First-principles data

compound; symmetry; theory; remark; result; experiment
Cs2KWF6; Fm-3m; PBEsol; -; atomic volume 19.1 Å³ per atom; -
ordered Zr0.5Ti0.5Fe; P4/mmm; r2SCAN; -; "Zr 4d electron count per atom (filled states) 3.3; DOS-weighted average of E − E_F over occupied Zr 4d states -2.23 eV; Ti 3d electron count per atom (filled states) 2.9; DOS-weighted average of E − E_F over occupied Ti 3d states -1.64 eV; Fe 3d electron count per atom (filled states) 6.9; DOS-weighted average of E − E_F over occupied Fe 3d states -1.95 eV"; -
Hf3Mn2Ag; P4/mmm; r2SCAN; -; incompressibility 144 GPa; -
Ni3Pt; P63/mmc; OFR2; -; "maximum local magnetic moment 0.74 Bohr magnetons; saturation magnetisation μ_0M_s 0.62 T; abs(P(E_F)) 81 %; magnetic energy difference ΔE = E_other − E_FM (lowest-energy other order) 29 meV per magnetic atom"; Ni0.75Pt0.25 (alloy): saturation moment per atom 0.44 μB
BeSnAsP; I212121; r2SCAN; -; "percent expansion of the a axis for 1% volume expansion 0.33; percent change in lattice parameter b per 1% change in volume 0.32; percent expansion of the c axis for 1% volume expansion 0.34"; -
TiN (100) (Fm-3m) on top of TmN (100) (Fm-3m); -; r2SCAN+rVV10; -; "shortest film–substrate distance 2.01 Å; interface dipole potential 0.149 eV"; -
KRb2Ag3BiSb; R3m; r2SCAN; -; "directionally averaged hole effective mass (harmonic mean) 0.748 m₀; arithmetic mean of the Voigt and Reuss shear moduli 7.23 GPa; Young's modulus (Voigt–Reuss–Hill average) 19.21 GPa; C11 31.70 GPa; C12 11.60 GPa"; -
CsS3; P-1; r2SCAN+rVV10; -; calculated direct gap E_g^dir 1.77 eV; -
Li2NpS3; C2/m; HSE06; -; calculated electronic band gap 2.53 eV; -
Gd3Os2O10; P-1; r2SCAN; -; "Gd-site μ_spin magnitude (incl. SOC) 6.84 Bohr magnetons; Os-site μ_spin magnitude (incl. SOC) 0.47 Bohr magnetons"; -
Ta3O4N; P-6c2; r2SCAN; -; ΔE_f -2.47 eV/atom; -
Ni2GeS4; I-42m; r2SCAN; doubtful: a missing or small moment may come from starting with too little spin, or none; average DOS within approximately ±0.2 eV of the Fermi level 0.791 states/eV per atom; -